Simulation summary

r²SCAN predicts that CuKF5 (Immm, no. 71) has an E above hull of 20 meV/atom, a cohesive energy per atom of 3.18 eV/atom and a mass density of 3.37 g/cm³.